Calculated properties

GFN1-xTB (tight binding) run on GaInP₂ in No. 115 finished: conventional cell volume (8 atoms) = 192.7 Å³, volume per atom = 24.09 Å³
PBEsol run on Ni6GaSe2 in I4mm finished: conventional cell volume (Z = 2) = 231.3 Å³
PBEsol run on AlMg₅Pt₆ in No. 71 finished: conventional cell volume (24 atoms) = 362.4 Å³
r2SCAN run on BCo₂GeY in No. 107 finished: conventional cell volume = 134.7 Å³, number of atoms in the cell = 10